Simulation summary

Gd3GaS6 (Cmc21) by DFT-HSE06 => computed band gap 3.05 eV